First-principles data

When BaVMnP2 (I-4m2) (-1.5% biaxial strain in the (001) plane) is calculated with PBEsol+DMFT, the electronic heat capacity coefficient γ is 31.380 mJ/(mol K²).
When TbAu3Al7 (R-3c) is calculated with r²SCAN (remark: 4f levels left out), the energy above hull is 0.0 meV/atom, the states at Fermi level is 0.18 per eV per atom, the unenhanced Sommerfeld coefficient is 4.6 mJ/(mol K²), the density is 7.94 g/cm³ and the formation energy with spin-orbit coupling is -0.570 eV/atom.
We ran r²SCAN on α-titanium (Ti) (P63/mmc) and found that its isochoric heat capacity (50 K) is 4.8 J/(mol K), its isochoric heat capacity (100 K) is 14.0 J/(mol K), its isochoric heat capacity (200 K) is 21.2 J/(mol K), its isochoric heat capacity (298 K) is 23.1 J/(mol K), its isochoric heat capacity (600 K) is 24.5 J/(mol K) and its isochoric heat capacity (1000 K) is 24.8 J/(mol K). Experimentally, it has a heat capacity of 25 J/(mol K) (at STP).
We ran r2SCAN+rVV10 on SrCaSb (I4/mmm) and found that its vibrational entropy (50 K) is 18.0 J/(mol K), its vibrational entropy (100 K) is 51.3 J/(mol K), its vibrational entropy (200 K) is 96.6 J/(mol K), its vibrational entropy (298 K) is 125.1 J/(mol K), its vibrational entropy (600 K) is 176.7 J/(mol K) and its vibrational entropy (1000 K) is 214.8 J/(mol K).
When the RhCo2Ni2Al5(101) surface (P4/mmm) (5.6 Å film) is calculated with PBEsol+DMFT, the electronic heat capacity coefficient γ is 49.21 mJ/(mol K²).
When VAuZn (Cmcm) is calculated with r²SCAN, the energy above hull is 0.0 meV/atom, the cohesive energy is 3.38 eV/atom, the states at Fermi level is 0.55 per eV per atom, the unenhanced Sommerfeld coefficient is 3.90 mJ/(mol K²), the density is 11.48 g/cm³ and the formation energy with spin-orbit coupling is -0.212 eV/atom.
We ran r²SCAN on Ba4Mg3Zn2 (C2/m) and found that its energy above hull is 46 meV/atom, its cohesive energy is 1.89 eV/atom, its states at Fermi level is 0.65 per eV per atom, its unenhanced Sommerfeld coefficient is 13.68 mJ/(mol K²) and its density is 3.70 g/cm³.
We ran r²SCAN on lithium hexafluorostannate (Li2SnF6) (P42/mnm) and found that its isochoric heat capacity (50 K) is 28.8 J/(mol K), its isochoric heat capacity (100 K) is 81.9 J/(mol K), its isochoric heat capacity (200 K) is 152.1 J/(mol K), its isochoric heat capacity (298 K) is 183.6 J/(mol K), its isochoric heat capacity (600 K) is 212.4 J/(mol K) and its isochoric heat capacity (1000 K) is 220.5 J/(mol K).
When AgInUTe3 (Cmcm) is calculated with r2SCAN+rVV10, the energy above hull is 74 meV/atom, the cohesive energy is 3.81 eV/atom, the states at Fermi level is 0.39 per eV per atom, the unenhanced Sommerfeld coefficient is 5.52 mJ/(mol K²), the density is 7.55 g/cm³ and the formation energy with spin-orbit coupling is -0.589 eV/atom.
We ran r2SCAN+rVV10 on MoO(P2O7) (C2/m) and found that its vibrational entropy (50 K) is 11 J/(mol K), its vibrational entropy (100 K) is 41 J/(mol K), its vibrational entropy (200 K) is 110 J/(mol K), its vibrational entropy (298 K) is 172 J/(mol K), its vibrational entropy (600 K) is 316 J/(mol K) and its vibrational entropy (1000 K) is 442 J/(mol K).
We ran r²SCAN on Ti2Ni2Al (P42/mnm) and found that its energy above hull is 0.0 meV/atom, its cohesive energy is 4.98 eV/atom, its states at Fermi level is 0.62 per eV per atom, its unenhanced Sommerfeld coefficient is 7.30 mJ/(mol K²) and its density is 5.79 g/cm³.
We ran PBEsol+DMFT on Ca4Cu2S3O3 (C2) (remark: doubtful: the run may have ended in a false, metastable or unconverged electronic or spin state) and found that its electronic heat capacity coefficient γ is 0.62 mJ/(mol K²).
We ran r²SCAN on ZrPtPb (F-43m) and found that its lowest optical phonon at the zone centre (negative if imaginary) is 141.3 cm⁻¹, its mean linear thermal expansion coefficient at 300 K is 7.699 10⁻⁶/K, its mean Grüneisen parameter at 300 K is 1.751, its heat capacity at constant pressure at 300 K is 72.99 J/(mol K) and its entropy at 298.15 K is 116.01 J/(mol K).
When ScHf3N2 (P-3m1) is calculated with r2SCAN, harmonic, the ratio of the lowest phonon gap's upper edge to its lower (1 if there is no gap) by r2SCAN is 1.36, the zero-point energy by r2SCAN is 48.8 meV per atom and the vibrational entropy at 298 K by r2SCAN is 157.2 J/(mol K).
We ran r²SCAN on Cu11Sb3 alloyed with Ag at 1 of 22 Cu positions and Pb at 1 of 6 Sb positions and found that its volume change on forming from the elements is -9.56 %, its heat of formation is 0.104 eV/atom and its energy above competing phases is 0.10 eV/atom.
When Sc4Rh2Ir (R-3m) is calculated with r²SCAN, the energy above hull is 78 meV/atom, the cohesive energy is 5.78 eV/atom, the states at Fermi level is 0.64 per eV per atom, the unenhanced Sommerfeld coefficient is 10.64 mJ/(mol K²), the density is 7.36 g/cm³ and the formation energy with spin-orbit coupling is -0.898 eV/atom.
We ran r²SCAN on Zn4Ga4Sn (C2/m) and found that its energy above hull is 100 meV/atom, its cohesive energy is 2.18 eV/atom, its states at Fermi level is 0.31 per eV per atom, its unenhanced Sommerfeld coefficient is 6.66 mJ/(mol K²), its density is 6.87 g/cm³ and its formation energy with spin-orbit coupling is 0.101 eV/atom.
We ran PBEsol+DMFT on Pd4Pt4Sn (I4/mmm) and found that its electronic heat capacity coefficient γ is 26.406 mJ/(mol K²).
When LaMg6Ni6 (Immm) is calculated with r²SCAN, the energy above hull is 73 meV/atom, the cohesive energy is 3.34 eV/atom, the states at Fermi level is 0.46 per eV per atom, the unenhanced Sommerfeld coefficient is 14.3 mJ/(mol K²) and the density is 5.19 g/cm³.
When Sc2TiAl3 (Imma) is calculated with r²SCAN, the energy above hull is 69 meV/atom, the cohesive energy is 4.32 eV/atom, the states at Fermi level is 0.49 per eV per atom, the unenhanced Sommerfeld coefficient is 6.90 mJ/(mol K²) and the density is 3.33 g/cm³.
When HfV3B4 (Pmm2) is calculated with r²SCAN, the energy above hull is 80 meV/atom, the cohesive energy is 6.46 eV/atom, the states at Fermi level is 0.29 per eV per atom, the unenhanced Sommerfeld coefficient is 5.52 mJ/(mol K²), the density is 7.80 g/cm³ and the formation energy with spin-orbit coupling is -0.820 eV/atom.
We ran r²SCAN on Al4SnS7 (Pc) and found that its vibrational entropy (50 K) is 34 J/(mol K), its vibrational entropy (100 K) is 98 J/(mol K), its vibrational entropy (200 K) is 218 J/(mol K), its vibrational entropy (298 K) is 313 J/(mol K), its vibrational entropy (600 K) is 505 J/(mol K) and its vibrational entropy (1000 K) is 654 J/(mol K).
When SmNiIn (P-62m) is calculated with r²SCAN, the isochoric heat capacity (50 K) is 35.1 J/(mol K), the isochoric heat capacity (100 K) is 59.7 J/(mol K), the isochoric heat capacity (200 K) is 70.5 J/(mol K), the isochoric heat capacity (298 K) is 72.9 J/(mol K), the isochoric heat capacity (600 K) is 74.4 J/(mol K) and the isochoric heat capacity (1000 K) is 74.7 J/(mol K).
When Nb2NiSi2 (C2/m) is calculated with r2SCAN, harmonic, at constant volume, the harmonic heat capacity at 298 K by r2SCAN is 107.5 J/(mol K).